Computed values

Within r²SCAN, Ba3Er2Cu2PtO10 (C2/m) is found to have a net magnetisation without the 4f contribution of 0.00 μB per formula unit.